Simulation summary

r2SCAN+U run on monoclinic Mg2CoTa2O8 (magnesium cobalt tantalum oxide) (#15) finished: upper limit of the phonon spectrum = 865 1/cm, average phonon frequency = 380 1/cm, TD derived from the average phonon frequency = 730 K, largest phonon band gap = 0 1/cm, vibrational energy at 0 K = 70.8 meV atom⁻¹, specific heat at constant volume at 298 K = 0.404 J g⁻¹ K⁻¹
r2SCAN+rVV10 run on triclinic C10H10O4 (#2) finished: number of electrons in occupied 2p states per C atom = 2.7, band center ε_2p − E_VBM of occupied C states = -3.88 eV, number of electrons in occupied 1s states per H atom = 0.6, band center ε_1s − E_VBM of occupied H states = -5.57 eV, number of electrons in occupied 2p states per O atom = 4.7, band center ε_2p − E_VBM of occupied O states = -3.73 eV
r2SCAN meta-GGA run on tetragonal Nb2Na2O5Cl2 (#139) finished: formation enthalpy = -2.56 eV per atom
r2SCAN meta-GGA run on triclinic intermetallic Ag2InSn2 (#2), 119Sn Mössbauer parameters finished: average isomer shift relative to CaSnO3 or SnO2 = 2.51 mm/s
HSE12s run on (100)-oriented orthorhombic intermetallic Zr5In surface (#65), 8.8 Å slab (remark: doubtful: it includes the strain energy of another functional's geometry) finished: surface energy per unit area = 1.63 J/m^2
r2SCAN meta-GGA run on tetragonal Ni5GaP (nickel gallium phosphide) (#123) finished: mean Bader charge on nickel atoms = -0.02 e, mean Bader charge on gallium atoms = 0.45 e, mean Bader charge on phosphorus atoms = -0.34 e
PET-OMat-S (machine-learned potential) run on tetragonal Sn8TlAlZn6Ba4 (#121) finished: second-order elastic constant C44 = 26.64 GPa, Poisson's ratio (Hill) = 0.312, longitudinal wave speed cL in a polycrystal = 3.149 km/s, aggregate shear-wave velocity VS = 1.647 km/s, elastic Debye temperature θD = 181.7 K
PBE0 run on orthorhombic Li2SiO3 (lithium metasilicate) (#36) finished: theoretical minimum direct band gap = 8.24 eV